DFT results

formula  space group  case  functional  result
lithium tellurite  C2/c  -  GW (G0W0 from r2SCAN)  theoretical band gap E$_{g}$ 6.01 eV
ZrMnRh$_{2}$  Fm-3m  -  DFT (r2SCAN)  real part of the dielectric constant at a wavelength of 633 nm -1.5; imaginary permittivity ε″ at 633 nm 19
TaW3Se7Te  P3m1  Bi substituting for Te, 1 in 4  r2SCAN+rVV10  lattice parameter a 3.337 Å; lattice parameter c 26.80 Å; mean dopant–neighbour distance over the 3 closest atoms 3.026 Å; relative change in mean atomic volume -0.289 %
BaSc$_{2}$F$_{8}$  C2  -  DFT (r2SCAN)  shear modulus 24.2 GPa; Young's modulus 62.3 GPa; Poisson's ratio 0.28; mass density 3.85 g cm⁻³; bulk modulus (K) 47.4 GPa; universal anisotropy index (5G_V/G$_{R}$ + K$_{V}$/K$_{R}$ − 6) 1.2